Simulation summary

We ran HSE06+BSE on rhombohedral CaCsSCl (R3m, No. 160) and found that its E$_{b}$ (lowest direct exciton) is 0.768 eV, its energy of the lowest optically active exciton is 3.544 eV and its RI at 589 nm (incl. excitons) is 2.040.
When Re at the Mn position (ReMn) in L21 MnCu$_{2}$In (1 in 8) is calculated with r2SCAN+rVV10, the density of states within about 0.4 eV of the Fermi energy is 0.305 states/eV per atom, the spin polarisation of the electronic states near the Fermi level is -21.79 % and the highest spin magnetic moment among all atomic sites is 4.091 μB.